Computed values

When GdScAl2O6 (Pmc21) is calculated with r²SCAN, the volume of the conventional unit cell (20 atoms) is 197.6 Å³.
When Ga4AlBN4Sb2 (Cm) is calculated with r²SCAN, the unit cell volume (Z = 2) is 350.3 Å³.
When Hf5C4N (C2/m) is calculated with r²SCAN, the conventional cell volume (20 atoms) is 246.6 Å³.
When AuCu3-type YIn3 (Pm-3m) is calculated with PET-MAD-S 1.6 (machine-learned potential), the volume of the unit cell (4 atoms) is 98.15 Å³ and the volume per atom is 24.54 Å³.
We ran r²SCAN on perovskite LaPdO3 and found that its unit cell volume (20 atoms) is 260.2 Å³.
We ran PBEsol on LuTi2Mn3 (P4/mmm) and found that its unit cell volume is 86.30 Å³ and its number of atoms in the cell is 6.
When TaPdTe2 (P21/c) is calculated with r²SCAN+rVV10, the cell volume V (Z = 4) is 390.9 Å³ and the volume per atom is 24.43 Å³.
We ran PET-MAD-S 1.6 (machine-learned potential) on Mg2LiGaS4 (I-42m) and found that its conventional cell volume is 343.5 Å³, its number of atoms in the cell is 16 and its volume per atom is 21.47 Å³.
We ran r²SCAN on Pt7Ge3Si (P-6m2) (remark: doubtful: it relaxed to a cell whose proportions differ from the given one's by over 8%) and found that its volume of the conventional unit cell (11 atoms) is 177.4 Å³ and its volume per atom is 16.13 Å³.
When MgSb2S4 (C2/m) is calculated with r²SCAN+rVV10, the volume of the unit cell (Z = 2) is 361.3 Å³ and the volume per atom is 25.81 Å³.
When AuPS2 (Cm) is calculated with r²SCAN+D4, the conventional cell volume (Z = 2) is 174.2 Å³.
When CsNb3Sb3 (P-3m1) is calculated with r²SCAN+rVV10, the cell volume V (14 atoms) is 379.0 Å³ and the volume per atom is 27.07 Å³.
We ran SevenNet-0 (machine-learned potential) on Tl2ZnSiTe4 (I-42m) and found that its cell volume V is 513.5 Å³ and its number of atoms in the cell is 16.
We ran BEEF-vdW on YF3 (P63/mmc) and found that its unit cell volume (8 atoms) is 96.90 Å³.
We ran r²SCAN on triclinic Sr2V2O7 and found that its unit cell volume is 639.8 Å³ and its number of formula units Z is 4.
When Ni3Ag3Bi2 (Pm) is calculated with PBEsol, the unit-cell volume is 135.7 Å³ and the number of atoms in the cell is 8.